First-principles data

Li3LaTi2Nb2O12 in Pn-3; HSE06; electronic contribution to the dielectric constant: 5.26; lowest Γ-point optical vibrational wavenumber: -106 1/cm; highest Γ-point phonon frequency including LO–TO splitting: 865 1/cm